Calculated properties

Crystal  Space group  Theory  Mean electronic relative permittivity  Mean linear thermal expansion coefficient at 300 K [10⁻⁶/K]  Mean Grüneisen parameter at 300 K  Heat capacity at constant pressure at 300 K [J/(mol K)]  Entropy at 298.15 K [J/(mol K)]  Long-wavelength refractive index (mean over directions)  experiment
ordered Li₂Se₀.₇₅S₀.₂₅  No. 221  GGA-PBEsol  4.319  23.12  1.214  66.12  71.10  2.078  -
Sn3SiC4  P-43m  GGA-PBEsol  9.267  3.702  0.848  139.84  137.44  3.044  -
ordered K₀.₂₅Na₀.₇₅I  No. 221  GGA-PBEsol  3.329  46.09  1.885  52.92  102.74  1.824  -
Mg1 O1  -  LDA  3.189  9.990  1.538  37.06  26.42  1.786  electronic permittivity = 3.01, linear thermal expansion coefficient = 13.5 10⁻⁶/K (mean value), Grüneisen parameter = 1.52 (thermodynamic properties analysis), heat capacity = 37.2 J/(mol K) (periclase, 298 K), standard entropy = 6.44 cal/(mol K) (periclase, 298 K), refractive index = 1.736 (fcc, at 589 nm)